{"formula": "N3V2Zr", "sg": "No. 164", "xc": "PET-MAD-S 1.6 (machine-learned potential)", "conventional cell volume (Z = 1) [Å³]": 59.47, "volume per atom [Å³]": 9.912}
{"formula": "Ba3NiO9Ta2", "sg": "No. 164", "xc": "r2SCAN+U", "volume of the conventional unit cell (Z = 1) [Å³]": 204.0}
{"formula": "Y5ScAsS5", "sg": "P1", "xc": "HISS", "volume of the conventional unit cell (12 atoms) [Å³]": 250.3, "volume per atom [Å³]": 20.86}
{"formula": "Cl6MoNa3", "sg": "No. 163", "xc": "PBE", "volume of the conventional unit cell [Å³]": 521.2, "number of atoms in the cell": 20}
{"formula": "La3Sb2Sc", "sg": "No. 115", "xc": "r2SCAN+rVV10", "unit cell volume (6 atoms) [Å³]": 187.0}
{"formula": "CaRuGa2", "sg": "Pnma", "xc": "r2SCAN+SOC", "volume of the conventional unit cell (16 atoms) [Å³]": 300.8}
{"formula": "BaK2SiTe4", "sg": "No. 121", "xc": "r2SCAN+rVV10", "unit cell volume (16 atoms) [Å³]": 573.1}
{"formula": "IrSe2", "sg": "Pnma", "xc": "HSEsol", "volume of the conventional unit cell (24 atoms) [Å³]": 456.5}
{"formula": "F6GaTl", "sg": "No. 148", "xc": "PET-OMAD-S+D3(BJ) (machine-learned potential)", "volume of the unit cell (hexagonal axes, Z = 3) [Å³]": 316.3}
{"formula": "CdTe3Zn2", "sg": "No. 119", "xc": "Stillinger-Weber (force field)", "conventional cell volume (Z = 2) [Å³]": 361.8}
{"formula": "FLaO3Si", "sg": "No. 190", "xc": "r²SCAN", "unit cell volume (36 atoms) [Å³]": 473.0}
{"formula": "Al2RuTi", "sg": "No. 216", "xc": "PBEsol", "cell volume (16 atoms) [Å³]": 226.6}